Simulation summary

Compound	Space group	Theory	Result
monoclinic lithium magnesium palladium oxide Li2MgPdO4	P2/m	r2SCAN meta-GGA	nearest neighbours (Pd–O) 2.02 Å; nearest neighbours (Mg–O) 2.06 Å; nearest neighbours (Li–O) 2.08 Å
rhombohedral cesium thorium tungsten oxide Cs2ThW3O12	R-3m	r2SCAN meta-GGA	nearest neighbours (W–O) 1.88 Å; nearest neighbours (Th–O) 2.30 Å; nearest neighbours (Cs–O) 3.31 Å